| crystal | space group | functional | result |
|---|---|---|---|
| Na2AuP | Cmcm | r2SCAN | nearest neighbours (Au–P) 2.40 Å; nearest neighbours (Na–P) 2.93 Å |
| Sr2BiF | Cmce | r2SCAN+rVV10 | nearest neighbours (Sr–F) 2.47 Å; nearest neighbours (Sr–Bi) 3.23 Å |
| Sr3AcMn2O8 | Amm2 | r2SCAN+U | nearest neighbours (Mn–O) 1.93 Å; nearest neighbours (Ac–O) 2.48 Å; nearest neighbours (Sr–O) 2.50 Å |
| Y2RhCu | P2_1/m | r2SCAN | nearest neighbours (Rh–Cu) 2.66 Å; nearest neighbours (Y–Rh) 2.91 Å |
| La2ZnSe4 | Fd-3m | r2SCAN+rVV10 | nearest neighbours (Zn–Se) 2.52 Å; nearest neighbours (La–Se) 3.00 Å |
| InPuO4(OH)2 | P-1 | r2SCAN+U | nearest neighbours (O–H) 0.97 Å; nearest neighbours (Pu–O) 1.88 Å; nearest neighbours (In–O) 2.08 Å |
| TaSe3 | P21/m | r2SCAN+rVV10 | nearest neighbours (Se–Se) 2.57 Å; nearest neighbours (Ta–Se) 2.61 Å |
| (C2H6OS)(CHBr3) | Cc | r2SCAN+rVV10 | nearest neighbours (C–H) 1.09 Å; nearest neighbours (O–S) 1.52 Å; nearest neighbours (C–Br) 1.94 Å |
| LuScS2Cl2 | Pmm2 | r2SCAN+rVV10 | nearest neighbours (Sc–Cl) 2.51 Å; nearest neighbours (Lu–Cl) 2.58 Å; nearest neighbours (Sc–S) 2.59 Å |
| Ba2Au3GaGe4 | P-4m2 | r2SCAN | nearest neighbours (Au–Ge) 2.63 Å; nearest neighbours (Ga–Ge) 2.69 Å; nearest neighbours (Ba–Ge) 3.50 Å |
| Ca3La2 | R-3m | r2SCAN | nearest neighbours (La–La) 3.72 Å; nearest neighbours (Ca–Ca) 3.87 Å |
| Zn5Al4 | I4/mmm | r2SCAN | nearest neighbours (Zn–Zn) 2.76 Å; nearest neighbours (Al–Al) 2.78 Å; nearest neighbours (Zn–Al) 2.78 Å |
| La2Rh4GaP3 | P-4m2 | r2SCAN | nearest neighbours (Rh–P) 2.37 Å; nearest neighbours (Rh–Ga) 2.45 Å; nearest neighbours (La–Rh) 3.16 Å |
| Tl2SrUSe4 | P2/m | r2SCAN+rVV10 | nearest neighbours (U–Se) 2.80 Å; nearest neighbours (Sr–Se) 3.06 Å; nearest neighbours (Tl–Se) 3.22 Å |
| AlNbVO6 | P4_2nm | r2SCAN+U | nearest neighbours (Al–O) 1.89 Å; nearest neighbours (V–O) 1.91 Å; nearest neighbours (Nb–O) 1.93 Å |
| BaMg2P2 | P-3m1 | r2SCAN+rVV10 | nearest neighbours (Mg–P) 2.62 Å; nearest neighbours (Ba–P) 3.27 Å |
| TlAgHfSe2S | P2_1/m | r2SCAN+rVV10 | nearest neighbours (Ag–Se) 2.58 Å; nearest neighbours (Hf–S) 2.58 Å; nearest neighbours (Hf–Se) 2.65 Å; nearest neighbours (Tl–S) 3.25 Å |
| Na4La3YTe8 | R-3m | r2SCAN+rVV10 | nearest neighbours (Y–Te) 3.12 Å; nearest neighbours (La–Te) 3.21 Å; nearest neighbours (Na–Te) 3.22 Å |
| SrCo2Ga2B | P4/mmm | r2SCAN | nearest neighbours (Co–B) 1.98 Å; nearest neighbours (Co–Ga) 2.44 Å; nearest neighbours (Sr–B) 2.90 Å |
| Ni5GaS | P4/mmm | r2SCAN | nearest neighbours (Ni–S) 2.23 Å; nearest neighbours (Ni–Ga) 2.51 Å; nearest neighbours (Ni–Ni) 2.51 Å |
| Ba2(C2HO4)2(C2O4)·2H2O | P2_1/c | r2SCAN+rVV10 | nearest neighbours (H–O) 0.98 Å; nearest neighbours (C–O) 1.22 Å; nearest neighbours (Ba–O) 2.68 Å |
| Sc2Fe2GeSiC | Cm | r2SCAN | nearest neighbours (Fe–C) 1.83 Å; nearest neighbours (Fe–Si) 2.32 Å; nearest neighbours (Sc–C) 2.38 Å; nearest neighbours (Fe–Ge) 2.39 Å |
| KNa3H4 | I4/mmm | r2SCAN | nearest neighbours (Na–H) 2.30 Å; nearest neighbours (K–H) 2.55 Å |
| SrNi2Fe(PO4)3 | Imma | r2SCAN+U | nearest neighbours (P–O) 1.52 Å; nearest neighbours (Fe–O) 1.97 Å; nearest neighbours (Ni–O) 2.05 Å; nearest neighbours (Sr–O) 2.64 Å |
| ScNi2Sn | P63/mmc | r2SCAN | nearest neighbours (Ni–Ni) 2.40 Å; nearest neighbours (Ni–Sn) 2.59 Å; nearest neighbours (Sc–Ni) 2.60 Å |
| LiScCl4 | P2/m | r2SCAN+rVV10 | nearest neighbours (Sc–Cl) 2.44 Å; nearest neighbours (Li–Cl) 2.53 Å |
| TaPt | P4/mmm | r2SCAN | nearest neighbours (Pt–Pt) 2.80 Å; nearest neighbours (Ta–Ta) 2.80 Å |
| TaNb3Ru4 | P4/mmm | r2SCAN | nearest neighbours (Nb–Ru) 2.67 Å; nearest neighbours (Ta–Ru) 2.67 Å |
| CaCo2GeC | Cmcm | r2SCAN | nearest neighbours (Co–C) 1.71 Å; nearest neighbours (Co–Ge) 2.39 Å; nearest neighbours (Ca–C) 2.62 Å |
| Sc4Pd2Zn | R-3m | r2SCAN | nearest neighbours (Sc–Pd) 2.78 Å; nearest neighbours (Sc–Zn) 2.87 Å |
| Ca6AuN3Br2 | P-3m1 | r2SCAN | nearest neighbours (Ca–N) 2.44 Å; nearest neighbours (Ca–Br) 3.08 Å; nearest neighbours (Ca–Au) 3.11 Å |
| K2PuBr4Cl2 | C2/m | r2SCAN+U | nearest neighbours (Pu–Cl) 2.59 Å; nearest neighbours (Pu–Br) 2.76 Å; nearest neighbours (K–Cl) 3.14 Å |